a learned potential, which relaxed it where DFT didn't predicts that NaLiP2O6 (space group C222) has a volume, as a learned potential alone relaxes it of 13.30 Å³ per atom, a formation energy, as a learned potential alone relaxes it of -2.482 eV per atom and an energy above rivals, as a learned potential alone relaxes it of 79 meV per atom.

the learned potential PET-MAD, at its own relaxed structure and not DFT's predicts that RbLi2P2 (space group I4/mmm) has a volume, as a learned potential alone relaxes it of 20.32 Å³ per atom, a formation energy, as a learned potential alone relaxes it of -0.581 eV per atom and an energy above rivals, as a learned potential alone relaxes it of 109 meV per atom.

a learned potential, which relaxed it where DFT didn't predicts that Cu3MoO6 (space group P1) has a volume, as a learned potential alone relaxes it of 11.74 Å³ per atom.

a learned potential, which relaxed it where DFT didn't predicts that YIr3Si2 (space group P6/mmm) has a volume, as a learned potential alone relaxes it of 15.90 Å³ per atom, a formation energy, as a learned potential alone relaxes it of -0.929 eV per atom and an energy above rivals, as a learned potential alone relaxes it of 70 meV per atom.